{"compound": "CsFe(SO4)2", "space_group": "P-3, trigonal", "method": "r²SCAN+U", "unit cell volume [Å³]": 184.4, "number of formula units Z": 1}
{"compound": "Cd2Si2AsP3", "space_group": "C2, monoclinic", "method": "DFT-r2SCAN", "unit cell volume (16 atoms) [Å³]": 350.1}